Formula	Space group	Functional	Result	lab value
Ba3Ag9In2	Immm	DFT (r2SCAN)	energy above the convex hull 53 meV atom⁻¹; cohesive energy (E_coh) 2.85 eV/atom; DOS at EF 0.47 per eV per atom; γ_band 15.5 mJ/(mol K²); crystallographic density Dx 7.64 g/cm3	-
Ba2Rh3AgSn4	#115	DFT (r2SCAN)	energy above the convex hull 58 meV atom⁻¹; cohesive energy (E_coh) 4.18 eV/atom; DOS at EF 0.64 per eV per atom; γ_band 15.0 mJ/(mol K²); crystallographic density Dx 8.03 g/cm3; formation enthalpy with spin-orbit coupling -0.551 eV/atom	-
KIn3	#63	DFT (r2SCAN)	energy above the convex hull 27 meV atom⁻¹; cohesive energy (E_coh) 2.24 eV/atom; DOS at EF 0.31 per eV per atom; γ_band 2.88 mJ/(mol K²); crystallographic density Dx 5.37 g/cm3	-
MgTiPdPt	#216	DFT (r2SCAN)	energy above the convex hull 60 meV atom⁻¹; cohesive energy (E_coh) 4.85 eV/atom; DOS at EF 0.72 per eV per atom; γ_band 6.80 mJ/(mol K²); crystallographic density Dx 9.96 g/cm3; formation enthalpy with spin-orbit coupling -0.792 eV/atom	-
CuAsSe	#164	DFT (r2SCAN)	energy above the convex hull 65 meV atom⁻¹; cohesive energy (E_coh) 3.21 eV/atom; DOS at EF 0.28 per eV per atom; γ_band 1.95 mJ/(mol K²); crystallographic density Dx 5.61 g/cm3	CuAsSe (Pbcn): density 5.5 g/cm³ (single crystal, measured density)
Zr6Ru5Pt	Immm	DFT (r2SCAN)	energy above the convex hull 70 meV atom⁻¹; cohesive energy (E_coh) 6.67 eV/atom; DOS at EF 0.61 per eV per atom; γ_band 17.3 mJ/(mol K²); crystallographic density Dx 9.86 g/cm3; formation enthalpy with spin-orbit coupling -0.730 eV/atom	-
HfMnCo2Ir2Al2	#115	DFT (r2SCAN)	energy above the convex hull 0.0 meV atom⁻¹; cohesive energy (E_coh) 5.80 eV/atom; DOS at EF 0.18 per eV per atom; γ_band 3.36 mJ/(mol K²); crystallographic density Dx 11.92 g/cm3; formation enthalpy with spin-orbit coupling -0.737 eV/atom	-
YPd3Si	P4mm	DFT (r2SCAN)	energy above the convex hull 54 meV atom⁻¹; cohesive energy (E_coh) 5.11 eV/atom; DOS at EF 0.53 per eV per atom; γ_band 6.25 mJ/(mol K²); crystallographic density Dx 8.22 g/cm3	-